First-principles data

La9ScSn2 (#123) by r²SCAN => volume of the conventional unit cell 396.8 Å³, number of formula units Z 1, volume per atom 33.07 Å³
Ce(CO3)2 (#122) by r²SCAN => volume of the conventional unit cell (36 atoms) 418.3 Å³
Ni5Al6 (#71) by r²SCAN => volume of the conventional unit cell 275.2 Å³, number of atoms in the cell 22, volume per atom 12.51 Å³
K2MgNbF6 (#225) by r²SCAN => volume of the conventional unit cell (Z = 4) 579.2 Å³
rock-salt cesium fluoride (#225) by rSCAN => volume of the conventional unit cell (Z = 4) 216.8 Å³
pyrite-type ruthenium disulfide (#205) by r²SCAN => volume of the conventional unit cell (Z = 4) 178.7 Å³, volume per atom 14.89 Å³
Ba2PbO4 (I4/mmm) by HSE06+D3 => volume of the conventional unit cell 238.3 Å³, number of formula units Z 2, volume per atom 17.02 Å³
PbZn4S5 (#160) by GGA-PBEsol => volume of the conventional unit cell (hexagonal axes) 644.4 Å³, number of formula units Z 3, volume per atom 21.48 Å³